Computed values

cubic Mn3NiN in Pm-3m, No. 221 by LDA (VWN) -> magnetic moment per formula unit 0.00 μB
Zr2InC MAX phase by r2SCAN -> magnetic moment 0.00 μB/formula unit
tetragonal Rh3PdPt4 in I4/mmm, No. 139 by r2SCAN -> net magnetic moment 4.07 μB/formula unit
tetragonal Zr2Cu in I4/mmm, No. 139 by r2SCAN -> magnetic moment 0.00 μB per formula unit
cubic Sr2TiGeO6 in Fm-3m, No. 225 by r²SCANh -> total spin moment 0.00 μB per formula unit
tetragonal MnNi2Zn in I4/mmm, No. 139 by PBEsol (remark: another spin order may be lower) -> net moment per formula unit 4.00 μB
ZnMnSeTe in Pm by PBEsol -> total spin moment 0.00 μB per formula unit
monoclinic Hf2VS2Se4 in Cm, No. 8 by r²SCAN+D3(BJ) (remark: another spin order may be lower) -> magnetic moment 1.15 μB/formula unit
orthorhombic AgIO3 in Pbca, No. 61 by r²SCAN+D4 -> total magnetic moment 0.00 μB/formula unit
tetragonal GeNb2O7 in I4/mcm, No. 140 by r²SCAN+rVV10 -> magnetic moment 0.00 μB/formula unit
monoclinic BaTi2O4 in P21/m, No. 11 by r²SCAN+U -> net moment m per formula unit 0.00 Bohr magnetons
cubic Mg2VRh4Al in Fd-3m, No. 227 by PBEsol -> magnetic moment per formula unit 0.00 μB
triclinic RbCoZn3F9 in P1, No. 1 by PBE+U (remark: another spin order may be lower) -> net magnetic moment 3.00 μB/formula unit
triclinic CuWO4 by revPBE (remark: it relaxed far from the starting structure; in its own antiferromagnetic order) -> total magnetization 0.00 μB per formula unit
hexagonal CaPdC3 in P6/mmm, No. 191 by r2SCAN -> net magnetic moment 0.00 μB/formula unit
hexagonal PuCl3 in P63/m, No. 176 by HSE06 -> net moment m per formula unit 5.0 Bohr magnetons